Calculated properties

Within r2SCAN, tetragonal TiTa3Mn2 (space group P4/mmm) is found to have an E_above_hull of 39 meV atom⁻¹, a cohesive energy of 5.89 eV atom⁻¹, a D(EF) of 0.58 per eV per atom, an unenhanced Sommerfeld coefficient γ of 8.28 mJ/(mol K²), a density of 12.76 g cm⁻³ and a ΔEf with SOC of -0.062 eV atom⁻¹.